La6Bi3Sb2Te (C2/m)
functional: r2SCAN+rVV10
bulk modulus B: 56 GPa

Sr3Mg2CdZn3Sb6 (P2/m)
functional: r²SCAN
bulk modulus B: 44 GPa

Al$_5$As$_2$PSe$_3$ (Pmm2, no. 25)
functional: r²SCAN
bulk modulus B: 54 GPa

Sr$_2$CaBiO$_6$ (P2$_1$/c, no. 14)
functional: r²SCAN
bulk modulus B: 102 GPa

CaAuInGa (C2/m, no. 12)
functional: r²SCAN
bulk modulus B: 68 GPa

Pd5Zn (Cmmm)
functional: PET-OMat-S (machine-learned potential)
bulk modulus B: 153 GPa

AgCuRh$_2$O$_4$ (R$\bar{3}$m, no. 166)
functional: r²SCAN
bulk modulus B: 173 GPa

sudburyite (PdSb) (P63/mmc)
functional: GGA-PBEsol
bulk modulus B: 123 GPa

ZrVIr (Amm2, no. 38)
functional: r²SCAN
bulk modulus B: 212 GPa

α-sodium monouranate
functional: r2SCAN+rVV10
bulk modulus B: 70 GPa

Li2BaTe2 (I4/mmm)
functional: MACE-MPA-0 (machine-learned potential)
bulk modulus B: 26 GPa

CdAlCl$_4$ (P$\bar{1}$, no. 2)
functional: r2SCAN+rVV10
bulk modulus B: 11 GPa

KScSSe (R3m, no. 160)
functional: SevenNet-l3i5 (machine-learned potential)
bulk modulus B: 46 GPa

Pd$_2$Au$_8$InSn (P$\bar{1}$, no. 2)
functional: SevenNet-l3i5 (machine-learned potential)
bulk modulus B: 119 GPa

TaMo$_3$Tc$_4$ (Im$\bar{3}$m, no. 229)
functional: GGA-PBEsol
bulk modulus B: 297 GPa

MnVTe$_4$ (P2/m, no. 10)
functional: r2SCAN+rVV10
bulk modulus B: 36 GPa

CaMg$_2$Sn$_3$ (Cmmm, no. 65)
functional: r²SCAN
bulk modulus B: 47 GPa

BaAg$_2$SnS$_2$Se$_2$ (C2, no. 5)
functional: PET-OMat-S+D3(BJ) (machine-learned potential)
bulk modulus B: 38 GPa

CrPt9Au2 (P4/mmm)
functional: MACE-MPA-0 (machine-learned potential)
bulk modulus B: 218 GPa

TiTa2Ge3Si3 (C2)
functional: PET-OMAD-S (machine-learned potential)
bulk modulus B: 156 GPa

Ba(ClO$_3$)$_2$·H$_2$O (C2/c, no. 15)
functional: r2SCAN+rVV10
bulk modulus B: 39 GPa

La$_2$Ru$_2$Zn$_{15}$ (R$\bar{3}$m, no. 166)
functional: r²SCAN
bulk modulus B: 98 GPa

Mg$_5$Ni$_9$P$_7$ (P$\bar{6}$, no. 174)
functional: r²SCAN
bulk modulus B: 145 GPa

antiperovskite Sr3SnO (Pm-3m)
functional: r2SCAN+rVV10
bulk modulus B: 51 GPa

Mg$_2$NiCuGe$_2$ (Ibam, no. 72)
functional: r²SCAN
bulk modulus B: 87 GPa

Br6IrMn (R-3)
functional: r²SCAN
bulk modulus B: 34 GPa

V$_6$PdPt (Pm$\bar{3}$, no. 200)
functional: r²SCAN
bulk modulus B: 196 GPa

Zr$_5$RuSb$_3$ (P6$_3$/mcm, no. 193)
functional: r²SCAN
bulk modulus B: 118 GPa

HfTi$_2$Au$_9$ (P$\bar{3}$m1, no. 164)
functional: MACE-MPA-0 (machine-learned potential)
bulk modulus B: 135 GPa

L12 FeNi3 (Pm-3m)
functional: r2SCAN0
bulk modulus B: 190 GPa

AgSeF$_6$ (Fm$\bar{3}$m, no. 225)
functional: LDA
bulk modulus B: 76 GPa

Ni$_3$Ge$_4$ (C2/m, no. 12)
functional: r²SCAN
bulk modulus B: 140 GPa